DFT results

Crystal & Symmetry & Functional & Remark & Unit cell volume [Å³] & Number of formula units Z & Volume per atom [Å³] \\
\hline
Ti3Co5Al2 & No. 123 & r²SCAN & doubtful & 125.7 & 1 & 12.57 \\